Formula & Space group & Theory & Remark & Energy of mixing from CuAlO2 and CuAlS2 in the R-3m structure [meV/atom] \\
\hline
Cu$_{2}$Al$_{2}$S$_{3}$O & Pm & r²SCAN & doubtful: the cell and its end members may not have kept one structure & 123.7 \\